Calculated properties

Task: estimate the r2SCAN result for Ti4InAlC2 (space group P-6m2).
Answer: elastic shear modulus 115 GPa, modulus of elasticity in tension 271 GPa, Poisson ratio 0.18, crystallographic density Dx 5.14 g cm⁻³, bulk modulus under hydrostatic loading 142 GPa and universal anisotropy index (5G_V/GR + KV/KR − 6) 0.04